cubic AgCuInSc (No. 216), under biaxial strain of -1% in the (001) plane / GGA-PBEsol / minimum optical phonon frequency ω$_{min}$ at the Γ point (imaginary modes negative) 106.0 1/cm
orthorhombic LaO$_{11}$Sr$_{2}$Ta$_{3}$ (No. 71) / r²SCAN / EFG V$_{zz}$ (Sr) 10.8 ×10²¹ V/m² / asymmetry parameter η of the Sr EFG tensor 0.63 / magnitude of C$_{Q}$(Sr) 79.8 MHz / frequency of the uppermost Sr NQR line 12.9 MHz / EFG V$_{zz}$ (La) 9.45 ×10²¹ V/m² / asymmetry parameter η of the La EFG tensor 0.70
orthorhombic CuKNpS$_{3}$ (No. 63), (001) surface plane, top layer KCuS, then S, from the bulk band edges / r²SCAN / surface ionisation energy 4.55 eV
monoclinic C$_{10}$H$_{8}$N$_{2}$ (No. 14) / HSE06+BSE / electron–hole binding energy of the lowest direct excitonic state 1.398 eV / spectral position of the lowest-energy bright exciton 2.828 eV / index of refraction at 589 nm (excitons included) 1.925
monoclinic Cr$_{3}$NaO$_{8}$ (No. 12), (001) surface plane, top layer a half layer of Na, then O, from the bulk band edges / HSE / CBM depth below vacuum 3.66 eV
P-3m1 Ni2In3(10-10) on P-31m BaSb2O6(10-12) / r2SCAN+rVV10 / minimum interfacial distance 2.08 Å / interfacial dipole shift -0.301 eV
tetragonal GaLi$_{4}$NbS$_{8}$Zn$_{2}$ (No. 111) / r²SCAN / atomic volume 20.6 Å3/atom
hexagonal PtRu$_{5}$ (No. 189), neutral V$_\text{Ru}$ (next to 3 Pt and 9 Ru), 36-atom supercell / r²SCAN / electronic DOS in a window of about ±0.4 eV centered on the Fermi energy 0.920 states/eV per atom
hexagonal H$_{2}$I$_{3}$Ti (No. 194) / r2SCAN+U+rVV10 / MFA critical temperature T$_{c}$ 441 K / θ$_{CW}$ -477 K / energy span of the magnon dispersion 219 meV / maximum magnon propagation speed 110 km s⁻¹
monoclinic GeLi$_{2}$PbTe$_{4}$ (No. 8) / r2SCAN+rVV10 shifted to the HSE06 gap / index of refraction at 589 nm for light polarized perpendicular to the ab-plane 3.83 / refractive index n$_{a}$ at 589 nm 4.04 / refractive index along the b axis at 589 nm 4.33
Mg$_{2}$Ni$_{2}$Sc$_{3}$, film, in (110) orientation,, ca. 11 Å thick, in the ordered crystal's own setting, outermost Mg sites occupied by Li / GGA-PBEsol / WF 3.40 eV
monoclinic distrontium diborate (No. 14) / r²SCAN / NN B–O separation 1.35 Å / NN Sr–O separation 2.43 Å
ZrPd8In2 (C2/m) / r²SCAN / enthalpy of formation -0.58 eV per atom
rhombohedral Fe$_{3}$S$_{8}$ (No. 148) / r²SCAN / magnetic moment at the Fe site 0.55 Bohr magnetons
orthorhombic Ca$_{2}$IrP$_{2}$Pd (No. 26) / r²SCAN / optical dielectric constant (real part, 633 nm) 4.3 / Im(ε) at 633 nm 12
cubic AlW (No. 227) / r²SCAN / W 5d partial density of states at the Fermi level per eV per W atom 0.23 / Al 3p partial density of states at the Fermi level per eV per Al atom 0.072
orthorhombic AlAs$_{3}$AuCdLi$_{3}$ (No. 20) / HSE / computed bandgap 0.77 eV
Be2Fe on O-terminated diamond(111) / r²SCAN / interfacial energy per unit area (γ$_{int}$) -6.94 J m-2
CaSeO4 (I-4) / LDA / electron effective mass m* 0.83 m_e
B2CeRu3 (P6/mmm), (20-21) surface / r²SCAN / surface energy per unit area 2.18 J m-2
orthorhombic Cu$_{3}$Ni (No. 65) / r²SCAN / modulus of rigidity 65.7 GPa / Young's modulus (Y) 176 GPa / Poisson's ratio 0.34 / D$_{calc}$ 9.31 g cm⁻³ / B 181 GPa / elastic anisotropy (universal index) 1.9
cubic potassium antimony hexafluoride (No. 206) / r²SCAN / electron effective mass m* 0.93 m_e
monoclinic AsLa$_{6}$Sb$_{2}$Te$_{3}$ (No. 12) / r2SCAN+rVV10 / elastic stiffness constant C$_{46}$ -10.5 GPa
Mg2Al2S3Te2 (P-3m1) / LDA (remark: without LO-TO splitting) / ω$_{max}$(Γ) 563 1/cm